At the GGA-PBEsol level, ordered MnIr2Ga0.5Al0.5 in P4/mmm shows a cell volume of 108.1 Å³ and a number of atoms in the cell of 8.